First-principles data

Crystal; Space group; Case; Method; Remark; Result
hexagonal ZnIn2S4; P-3m1; electrons; HSE06 + SOC; -; "thermoelectric power (TEP) at 600 K with doping of 1e+18 per cubic centimetre -414 μV/K; thermoelectric power (TEP) at 600 K with doping of 1e+19 per cubic centimetre -220 μV/K; thermoelectric power (TEP) at 600 K with doping of 1e+20 per cubic centimetre -56 μV/K"
Ca2VN3; C2/c; holes; HSE06 + SOC; -; "thermoelectric power (TEP) at 600 K with doping of 1e+18 per cubic centimetre 724 μV/K; thermoelectric power (TEP) at 600 K with doping of 1e+19 per cubic centimetre 526 μV/K; thermoelectric power (TEP) at 600 K with doping of 1e+20 per cubic centimetre 330 μV/K; thermoelectric power (TEP) at 600 K with doping of 1e+21 per cubic centimetre 142 μV/K"
La3Ge3Cl2; C2/m; holes; HSE06 + SOC; -; "thermoelectric power (TEP) at 600 K with doping of 1e+18 per cubic centimetre -16 μV/K; thermoelectric power (TEP) at 600 K with doping of 1e+19 per cubic centimetre -16 μV/K; thermoelectric power (TEP) at 600 K with doping of 1e+20 per cubic centimetre -17 μV/K; thermoelectric power (TEP) at 600 K with doping of 1e+21 per cubic centimetre -27 μV/K"
hexagonal CuS; -; mobile holes (h⁺); HSE06 + SOC; -; "thermoelectric power (TEP) at 600 K with doping of 1e+18 per cubic centimetre 9 μV/K; thermoelectric power (TEP) at 600 K with doping of 1e+19 per cubic centimetre 9 μV/K; thermoelectric power (TEP) at 600 K with doping of 1e+20 per cubic centimetre 9 μV/K"
rhombohedral BiAlO3; R3c; holes; HSE06 + SOC; -; "thermoelectric power (TEP) at 600 K with doping of 1e+18 per cubic centimetre 801 μV/K; thermoelectric power (TEP) at 600 K with doping of 1e+19 per cubic centimetre 603 μV/K; thermoelectric power (TEP) at 600 K with doping of 1e+20 per cubic centimetre 405 μV/K; thermoelectric power (TEP) at 600 K with doping of 1e+21 per cubic centimetre 213 μV/K"
Pt2S3; R-3m; electron carriers; r2SCAN + SOC; The undoped crystal's own electrons and holes change the coefficient by 10 μV/K or more up to 10²¹ per cm³ at 300 K, up to 10²¹ at 600 K and up to 10²¹ at 900 K, and the second set's often at heavier doping and lower temperature too. Those values, of which some even have their sign reversed, hang on the overlap, and on giving electrons and holes the same relaxation time. r2SCAN can close a real gap. HSE06 gives these bands no gap; "thermoelectric power (TEP) at 600 K with doping of 1e+18 per cubic centimetre 18 μV/K; thermoelectric power (TEP) at 600 K with doping of 1e+19 per cubic centimetre 18 μV/K; thermoelectric power (TEP) at 600 K with doping of 1e+20 per cubic centimetre 18 μV/K; thermoelectric power (TEP) at 600 K with doping of 1e+21 per cubic centimetre 20 μV/K"
hexagonal RhB; -; mobile holes (h⁺); HSE06 + SOC; -; "thermoelectric power (TEP) at 600 K with doping of 1e+18 per cubic centimetre 0 μV/K; thermoelectric power (TEP) at 600 K with doping of 1e+19 per cubic centimetre 0 μV/K; thermoelectric power (TEP) at 600 K with doping of 1e+20 per cubic centimetre 0 μV/K; thermoelectric power (TEP) at 600 K with doping of 1e+21 per cubic centimetre -1 μV/K"
FeSi-type RuGe; -; mobile holes (h⁺); r2SCAN + SOC; The undoped crystal's own electrons and holes change the coefficient by 10 μV/K or more up to 10²⁰ per cm³ at 300 K, up to 10²¹ at 600 K and up to 10²¹ at 900 K, and the second set's often at heavier doping and lower temperature too. Those values, of which some even have their sign reversed, hang on the gap, and on giving electrons and holes the same relaxation time. HSE06 gives these bands a gap of 0.52 eV; "thermoelectric power (TEP) at 600 K with doping of 1e+18 per cubic centimetre -33 μV/K; thermoelectric power (TEP) at 600 K with doping of 1e+19 per cubic centimetre -30 μV/K; thermoelectric power (TEP) at 600 K with doping of 1e+20 per cubic centimetre -5 μV/K; thermoelectric power (TEP) at 600 K with doping of 1e+21 per cubic centimetre 131 μV/K"
CuSbAs2; I-42d; holes; r2SCAN + SOC; The undoped crystal's own electrons and holes change the coefficient by 10 μV/K or more up to 10²⁰ per cm³ at 300 K, up to 10²⁰ at 600 K and up to 10²¹ at 900 K, and the second set's often at heavier doping and lower temperature too. Those values hang on the overlap, and on giving electrons and holes the same relaxation time. r2SCAN can close a real gap. HSE06 gives these bands no gap; "thermoelectric power (TEP) at 600 K with doping of 1e+18 per cubic centimetre 0 μV/K; thermoelectric power (TEP) at 600 K with doping of 1e+19 per cubic centimetre 2 μV/K; thermoelectric power (TEP) at 600 K with doping of 1e+20 per cubic centimetre 18 μV/K; thermoelectric power (TEP) at 600 K with doping of 1e+21 per cubic centimetre 53 μV/K"
ScAgSn; P-62m; holes; HSE06 + SOC; -; "thermoelectric power (TEP) at 600 K with doping of 1e+18 per cubic centimetre -15 μV/K; thermoelectric power (TEP) at 600 K with doping of 1e+19 per cubic centimetre -15 μV/K; thermoelectric power (TEP) at 600 K with doping of 1e+20 per cubic centimetre -13 μV/K; thermoelectric power (TEP) at 600 K with doping of 1e+21 per cubic centimetre 39 μV/K"
Ba4MgSi2N6; Fddd; mobile holes (h⁺); HSE06 + SOC; -; "thermoelectric power (TEP) at 600 K with doping of 1e+18 per cubic centimetre 764 μV/K; thermoelectric power (TEP) at 600 K with doping of 1e+19 per cubic centimetre 565 μV/K; thermoelectric power (TEP) at 600 K with doping of 1e+20 per cubic centimetre 367 μV/K; thermoelectric power (TEP) at 600 K with doping of 1e+21 per cubic centimetre 169 μV/K"
MgGa2GeN4; I-42m; mobile holes (h⁺); r2SCAN + SOC; -; "thermoelectric power (TEP) at 600 K with doping of 1e+18 per cubic centimetre 756 μV/K; thermoelectric power (TEP) at 600 K with doping of 1e+19 per cubic centimetre 558 μV/K; thermoelectric power (TEP) at 600 K with doping of 1e+20 per cubic centimetre 362 μV/K; thermoelectric power (TEP) at 600 K with doping of 1e+21 per cubic centimetre 180 μV/K"
YCrO4F; C2/m; electron carriers; HSE06 + SOC; -; "thermoelectric power (TEP) at 600 K with doping of 1e+18 per cubic centimetre -673 μV/K; thermoelectric power (TEP) at 600 K with doping of 1e+19 per cubic centimetre -475 μV/K; thermoelectric power (TEP) at 600 K with doping of 1e+20 per cubic centimetre -281 μV/K; thermoelectric power (TEP) at 600 K with doping of 1e+21 per cubic centimetre -117 μV/K"
monoclinic Cu2GeS3; -; mobile holes (h⁺); r2SCAN + SOC; The undoped crystal's own electrons and holes change the coefficient by 10 μV/K or more up to 10¹⁹ per cm³ at 600 K and up to 10¹⁹ at 900 K, and the second set's often at heavier doping and lower temperature too. Those values, of which some even have their sign reversed, hang on the gap, and on giving electrons and holes the same relaxation time. r2SCAN usually makes a gap too narrow. HSE06 gives these bands a gap of 1.20 eV; "thermoelectric power (TEP) at 600 K with doping of 1e+18 per cubic centimetre 174 μV/K; thermoelectric power (TEP) at 600 K with doping of 1e+19 per cubic centimetre 470 μV/K; thermoelectric power (TEP) at 600 K with doping of 1e+20 per cubic centimetre 291 μV/K; thermoelectric power (TEP) at 600 K with doping of 1e+21 per cubic centimetre 126 μV/K"
ordered Cd0.25Zn0.75Se; Amm2; electron carriers; r2SCAN + SOC; -; "thermoelectric power (TEP) at 600 K with doping of 1e+18 per cubic centimetre -317 μV/K; thermoelectric power (TEP) at 600 K with doping of 1e+19 per cubic centimetre -141 μV/K; thermoelectric power (TEP) at 600 K with doping of 1e+20 per cubic centimetre -44 μV/K"
Sr5SnSe6; C2/m; electron carriers; HSE06 + SOC; -; "thermoelectric power (TEP) at 600 K with doping of 1e+18 per cubic centimetre -580 μV/K; thermoelectric power (TEP) at 600 K with doping of 1e+19 per cubic centimetre -382 μV/K; thermoelectric power (TEP) at 600 K with doping of 1e+20 per cubic centimetre -193 μV/K; thermoelectric power (TEP) at 600 K with doping of 1e+21 per cubic centimetre -50 μV/K"